Crystal; Symmetry; Case; Functional; Remark; Result
Cu2Au3Al2; C2/m; -; r²SCAN; -; "principal component of the electric field gradient at the copper site -2.65 ×10²¹ V/m²; asymmetry parameter of the electric field gradient at Cu 0.22; magnitude of e²qQ/h at the Cu site 14.1 MHz; Cu NQR frequency ν_NQR (highest line) 7.11 MHz; principal component of the electric field gradient at the aluminum site -0.62 ×10²¹ V/m²; asymmetry parameter of the electric field gradient at Al 0.26"
orthorhombic RuRh2Pt2; Immm, No. 71; -; r²SCAN; -; "modulus of rigidity (G) 142 GPa; modulus of elasticity 366 GPa; negative ratio of transverse to axial strain 0.29; mass density 16.2 g/cc; hydrostatic bulk modulus 289 GPa; universal elastic anisotropy index 0.30"
hexagonal LaPdAl; P-6m2, No. 187; -; MACE-MPA-0 (machine-learned potential); -; V/N 23.6 Å³/atom
Al alloyed with Ca (T = 600 K); -; -; r²SCAN; -; "grain-boundary segregation free energy ΔG_seg -1.13 eV; lowest site segregation energy ΔE_seg -1.44 eV; misfit volume ΔV 17.4 Å^3"
orthorhombic Ba4GeSiS8(110); Pmc21, No. 26; terminated by 2 S (out of Ba2GeSiS4) over Ba2GeSiS2 (out of Ba2GeSiS4) and 3 S, from the bulk band edges; r2SCAN+rVV10; -; E_vac − E_CBM 3.79 eV
tetragonal In2S3; I41/amd, No. 141; hole-type charge carriers; HSE06 + SOC; -; "thermoelectric power at 600 K and a carrier density of 1e+18 cm⁻³ 674 μV/K; thermoelectric power at 600 K and a carrier density of 1e+19 cm⁻³ 476 μV/K; thermoelectric power at 600 K and a carrier density of 1e+20 cm⁻³ 277 μV/K; thermoelectric power at 600 K and a carrier density of 1e+21 cm⁻³ 85 μV/K"
monoclinic C7H5ONS; P21, No. 4; -; r2SCAN+rVV10; -; "H–N nearest-neighbor distance 1.02 angstrom; C–H nearest-neighbor distance 1.08 angstrom; C–N nearest-neighbor distance 1.35 angstrom; C–O nearest-neighbor distance 1.37 angstrom; closest C–C contact distance 1.38 angstrom; C–S nearest-neighbor distance 1.65 angstrom"
Sr2CaInN; P4/mmm; -; r2SCAN+rVV10; -; V/N 27.3 Å³/atom
hardystonite (Ca2ZnSi2O7); -; hole-type charge carriers; HSE06 + SOC; -; "thermoelectric power at 300 K and a carrier density of 1e+18 cm⁻³ 659 μV/K; thermoelectric power at 300 K and a carrier density of 1e+19 cm⁻³ 461 μV/K; thermoelectric power at 300 K and a carrier density of 1e+20 cm⁻³ 267 μV/K; thermoelectric power at 300 K and a carrier density of 1e+21 cm⁻³ 103 μV/K"
rhombohedral TlBiSeS; R3m, No. 160; -; r2SCAN+rVV10; -; electronic density of states N(E_F) with SO coupling 0.00 per eV per atom
orthorhombic La2MgZnSe5; Cmc21, No. 36; -; r²SCAN; -; low-frequency dielectric constant 19.1
a-Y0.6Ge0.4O1.7 gate dielectric on 4H-SiC; -; -; r2SCAN with hybrid band edges; a learned potential made the glass; valence band offset (barrier for holes) 2.20 eV
tetragonal PrPd2As2; I4/mmm, No. 139; -; r²SCAN; -; "modulus of rigidity (G) 40.4 GPa; modulus of elasticity 108 GPa; negative ratio of transverse to axial strain 0.34; mass density 8.68 g/cc; hydrostatic bulk modulus 114 GPa; universal elastic anisotropy index 0.45"
orthorhombic BaSn4; Cmcm, No. 63; -; r²SCAN; -; "principal component of the electric field gradient at the barium site -0.61 ×10²¹ V/m²; asymmetry parameter of the electric field gradient at Ba 0.03; magnitude of e²qQ/h at the Ba site 3.49 MHz; Ba NQR frequency ν_NQR (highest line) 1.74 MHz"
I-42d ZnSnP2(110) on F-43m CuBr(110); -; -; r2SCAN+rVV10; not checked against measurements; "VBO (ZnSnP2 − CuBr) -0.46 eV; CBO (ZnSnP2 − CuBr) -0.04 eV"
SrPtWO6; P312; -; r²SCAN; -; "Froehlich coupling parameter of the electron polaron 4.62; e⁻ polaron binding energy 242 meV; Frohlich coupling strength for holes 3.28; hole polaron stabilization energy 173 meV; hole polaron effective mass 3.3 m_0"